* ZrRuFeSn(110) [No. 216], 8.9 Å thin film: PBEsol+DMFT γ_el 27.000 mJ/(mol K²)
* BiNiO(AsO₄) [No. 2]: r²SCAN+U vibrational entropy at 50 K 14.4 J/(mol K), vibrational entropy at 100 K 46.4 J/(mol K), vibrational entropy at 200 K 112.8 J/(mol K), vibrational entropy at 298 K 167.2 J/(mol K), vibrational entropy at 600 K 286.4 J/(mol K), vibrational entropy at 1000 K 382.4 J/(mol K)
* NiSn with 4/10 of the Ni sublattice occupied by Fe: DFT (r2SCAN) (remark: it fails the test of stability) relative formation volume -7.87 %, enthalpy of formation from the elements -0.0859 eV/atom, E_hull (compound itself excluded from the hull) 0.0856 eV/atom
* LaCo₂As₂ [No. 139]: DFT (r2SCAN) vibrational entropy at 50 K 16.0 J/(mol K), vibrational entropy at 100 K 55.5 J/(mol K), vibrational entropy at 200 K 122.0 J/(mol K), vibrational entropy at 298 K 167.5 J/(mol K), vibrational entropy at 600 K 252.0 J/(mol K), vibrational entropy at 1000 K 315.0 J/(mol K)
* Co(O₂)F₂ [No. 13]: r²SCAN+U+rVV10 constant-volume heat capacity at 50 K 37.5 J/(mol K), constant-volume heat capacity at 100 K 64.0 J/(mol K), constant-volume heat capacity at 200 K 93.0 J/(mol K), constant-volume heat capacity at 298 K 104.5 J/(mol K), constant-volume heat capacity at 600 K 116.0 J/(mol K), constant-volume heat capacity at 1000 K 120.5 J/(mol K)
* Ca2PdPt3Zn4 [P-4m2]: DFT (r2SCAN) energy above the convex hull 35 meV/atom, cohesive energy of the solid 3.86 eV per atom, N(E_F) 0.32 per eV per atom, bare electronic specific heat coefficient γ 7.6 mJ/(mol K²), mass density 9.33 g cm⁻³, energy of formation including the spin-orbit interaction -0.718 eV per atom
* TaFe₄Ru [No. 216]: DFT (r2SCAN) energy above the convex hull 80 meV/atom, cohesive energy of the solid 5.55 eV per atom, N(E_F) 0.77 per eV per atom, bare electronic specific heat coefficient γ 10.86 mJ/(mol K²), mass density 10.72 g cm⁻³, energy of formation including the spin-orbit interaction -0.065 eV per atom
* CaLa₄Mg [No. 123]: DFT (r2SCAN) energy above the convex hull 32 meV/atom, cohesive energy of the solid 3.27 eV per atom, N(E_F) 0.99 per eV per atom, bare electronic specific heat coefficient γ 14.04 mJ/(mol K²), mass density 4.63 g cm⁻³
* LaMn₂AsN₂ [No. 11]: DFT (r2SCAN) energy above the convex hull 282 meV/atom, cohesive energy of the solid 4.53 eV per atom, N(E_F) 0.19 per eV per atom, bare electronic specific heat coefficient γ 2.64 mJ/(mol K²), mass density 6.23 g cm⁻³
* TaNbAs₂ [No. 7]: PET-OMAD-S (machine-learned potential) average linear CTE at 300 K 6.994 ppm/°C, average Grüneisen parameter at 300 K 1.541, isobaric heat capacity at 300 K 93.36 J/(mol K), S at 298.15 K 119.64 J/(mol K)
* SmRh₂B₂C(100) [No. 139], 3.8 Å thin film: PBEsol+DMFT γ_el 5.250 mJ/(mol K²)
* a-Sb-Se-Ge (36 at.% Se and 24 at.% Ge, balance Sb): r²SCAN+rVV10 (remark: a learned potential made the glass) vibrational entropy at 300 K 5.20 k_B per atom, ZPE 23.4 meV/atom
* CoNiW2As4 [P-3m1]: PBEsol+DMFT γ_el 8.928 mJ/(mol K²)
* Rh₃Zn₂Sb [No. 164]: DFT (r2SCAN) energy above the convex hull 32 meV/atom, cohesive energy of the solid 4.11 eV per atom, N(E_F) 0.45 per eV per atom, bare electronic specific heat coefficient γ 6.42 mJ/(mol K²), mass density 10.71 g cm⁻³, energy of formation including the spin-orbit interaction -0.473 eV per atom
* CaB₁₂ [No. 225]: DFT (r2SCAN) energy above the convex hull 112 meV/atom, cohesive energy of the solid 6.02 eV per atom, N(E_F) 0.013 per eV per atom, bare electronic specific heat coefficient γ 0.4 mJ/(mol K²), mass density 2.67 g cm⁻³
* Ag3AsSe4 [Pmn21]: r²SCAN, harmonic upper edge divided by lower edge of the lowest-frequency gap in the r2SCAN phonon spectrum (set to 1 without a gap) 1.06, E_ZPE (r2SCAN) 22.0 meV/atom, S_vib(298 K, r2SCAN) 366.4 J/(mol K)
* Sc₂MgZr [No. 99]: DFT (r2SCAN) energy above the convex hull 51 meV/atom, cohesive energy of the solid 3.85 eV per atom, N(E_F) 0.53 per eV per atom, bare electronic specific heat coefficient γ 5.00 mJ/(mol K²), mass density 3.59 g cm⁻³
* Heusler Cu2TiIn [Fm-3m]: DFT (r2SCAN) vibrational entropy at 50 K 14.8 J/(mol K), vibrational entropy at 100 K 48.8 J/(mol K), vibrational entropy at 200 K 104.4 J/(mol K), vibrational entropy at 298 K 141.2 J/(mol K), vibrational entropy at 600 K 209.2 J/(mol K), vibrational entropy at 1000 K 259.6 J/(mol K)
* A15 Mo3Al [Pm-3n]: PBEsol+DMFT γ_el 4.384 mJ/(mol K²)
* CuSiSbS [R3m]: DFT (r2SCAN) S at 298.15 K 124.80 J/(mol K)
* Pa₂InSb₃ [No. 115]: r²SCAN+rVV10 energy above the convex hull 0.0 meV/atom, cohesive energy of the solid 4.69 eV per atom, N(E_F) 0.50 per eV per atom, bare electronic specific heat coefficient γ 7.08 mJ/(mol K²), mass density 9.73 g cm⁻³, energy of formation including the spin-orbit interaction -0.597 eV per atom
* NbC [P-6m2]: PBEsol+DMFT γ_el 4.296 mJ/(mol K²); vs measured: NbC (Fm-3m): Sommerfeld coefficient = 2.6 mJ/(mol K²) (low-temperature specific heat)
* TiCuSiAs [No. 129]: DFT (r2SCAN) energy above the convex hull 47 meV/atom, cohesive energy of the solid 4.54 eV per atom, N(E_F) 0.24 per eV per atom, bare electronic specific heat coefficient γ 2.24 mJ/(mol K²), mass density 6.11 g cm⁻³
* Ag₂ZnSnTe₄ [No. 121]: r²SCAN+rVV10 energy above the convex hull 37 meV/atom, cohesive energy of the solid 2.90 eV per atom, N(E_F) 0.011 per eV per atom, bare electronic specific heat coefficient γ 0.24 mJ/(mol K²), mass density 5.98 g cm⁻³, energy of formation including the spin-orbit interaction -0.210 eV per atom